formula, space group, functional, remark, result
GaAlAs2, Pmn21, revTPSS, -, unit-cell volume 183.2 Å³; number of atoms in the cell 8
cubic perovskite SrSiO3, -, PET-OMAD-S (machine-learned potential), -, cell volume V (5 atoms) 48.73 Å³
Mg3HfNi8, R3m, DFT-r2SCAN, -, cell volume (hexagonal axes) 464.4 Å³; number of formula units Z 3; volume per atom 12.90 Å³
Zr2GeAs3, P-4m2, SG4, -, cell volume V 110.3 Å³; number of formula units Z 1
SrMn2Sb2, P-3m1, DFT-PBEsol, not the ground state, volume of the unit cell (Z = 1) 124.1 Å³
Ba8RhPdAg2, P2/m, DFT-r2SCAN, -, cell volume 566.6 Å³; number of formula units Z 1; volume per atom 47.22 Å³
HfZrAu2, P4mm, MACE-MPA-0 (machine-learned potential), -, volume of the conventional unit cell 78.07 Å³; number of formula units Z 1
W3Ge2Si4, C2/m, MACE-MPA-0 (machine-learned potential), -, unit-cell volume (Z = 2) 253.4 Å³; volume per atom 14.08 Å³
Na2SbNbO6, R-3, r2SCAN+rVV10, -, unit cell volume (hexagonal axes) 350.4 Å³; number of atoms in the cell 30
V3Fe, P4/mmm, DFT-r2SCAN, -, conventional cell volume (4 atoms) 50.96 Å³
WMo, Cmmm, DFT-r2SCAN, -, conventional cell volume 63.40 Å³; number of atoms in the cell 4; volume per atom 15.85 Å³
YSc2InN4, P4mm, DFT-PBE, -, volume of the conventional unit cell 102.4 Å³; number of atoms in the cell 8